First-principles data

According to PBEsol, Si: the Si(001) surface with 2 F and 1 Si added, structure edd84a has a net change in energy since the start of 0.17 eV.